[r²SCAN+rVV10] As2 I3 P1 Sr6 [C2/m, monoclinic]: Bader partial charge averaged over Sr sites = 1.45 e, Bader partial charge averaged over As sites = -2.02 e, Bader partial charge averaged over P sites = -2.05 e, Bader partial charge averaged over I sites = -0.86 e
[DFT (r2SCAN)] Mg1 Ni3 P4 Rh3 [P-6m2, hexagonal]: Bader partial charge averaged over Mg sites = 1.68 e, Bader partial charge averaged over Ni sites = 0.08 e, Bader partial charge averaged over Rh sites = -0.05 e, Bader partial charge averaged over P sites = -0.44 e
[DFT (r2SCAN)] Ag2 Au9 Mg1 [P4/mmm, tetragonal]: Bader partial charge averaged over Mg sites = 1.65 e, Bader partial charge averaged over Ag sites = 0.29 e, Bader partial charge averaged over Au sites = -0.25 e
[DFT (r2SCAN)] Al3 Ce1 Pd2 [P6/mmm, hexagonal]: Bader partial charge averaged over Ce sites = 1.49 e, Bader partial charge averaged over Pd sites = -2.09 e, Bader partial charge averaged over Al sites = 0.90 e